DFT results

| Formula | Symmetry | Functional | Result |
|---|---|---|---|
| C24H40N2O4 | #2 | r2SCAN+rVV10 shifted to the HSE06 gap | n_∞ 1.64; electronic dielectric constant 2.69; real part of the complex refractive index at 589 nm 1.66; long-wavelength Δn 0.147; birefringence at a wavelength of 589 nm 0.167; Abbe coefficient 40 |
| Cs2Li2HfPo4 | #21 | r2SCAN+rVV10 shifted to the HSE06 gap | n_∞ 2.35; electronic dielectric constant 5.54; real part of the complex refractive index at 589 nm 2.60; long-wavelength Δn 0.028; birefringence at a wavelength of 589 nm 0.059; direct absorption onset at α = 1 μm⁻¹ 2.70 eV |
| BaMg2P2 | I4/mmm | r2SCAN shifted to the HSE06 gap | n_∞ 2.78; electronic dielectric constant 7.73; real part of the complex refractive index at 589 nm 3.28; long-wavelength Δn 0.109; birefringence at a wavelength of 589 nm 0.149; direct absorption onset at α = 1 μm⁻¹ 2.12 eV |
| Y3CuO6 | P-1 | r2SCAN shifted to the HSE06 gap | n_∞ 2.17; electronic dielectric constant 4.72; real part of the complex refractive index at 589 nm 2.34; long-wavelength Δn 0.401; birefringence at a wavelength of 589 nm 0.584; direct absorption onset at α = 1 μm⁻¹ 2.56 eV |
| NaAcCd2O4 | #139 | r2SCAN shifted to the HSE06 gap | n_∞ 2.15; electronic dielectric constant 4.60; real part of the complex refractive index at 589 nm 2.30; long-wavelength Δn 0.003; birefringence at a wavelength of 589 nm 0.119; direct absorption onset at α = 1 μm⁻¹ 2.17 eV |
| Ta3TeI4Cl3 | #156 | r2SCAN+rVV10 shifted to the HSE06 gap | n_∞ 2.68; electronic dielectric constant 7.16; real part of the complex refractive index at 589 nm 2.58; long-wavelength Δn 0.384; birefringence at a wavelength of 589 nm 0.161; direct absorption onset at α = 1 μm⁻¹ 1.54 eV |
| C12H11N5O | #4 | r2SCAN+rVV10 shifted to the HSE06 gap | n_∞ 1.84; electronic dielectric constant 3.37; real part of the complex refractive index at 589 nm 1.92; long-wavelength Δn 0.493; birefringence at a wavelength of 589 nm 0.567; Abbe coefficient 11 |
| C13H18N2O6 | #2 | r2SCAN+rVV10 shifted to the HSE06 gap | n_∞ 1.71; electronic dielectric constant 2.94; real part of the complex refractive index at 589 nm 1.76; long-wavelength Δn 0.309; birefringence at a wavelength of 589 nm 0.368; Abbe coefficient 21 |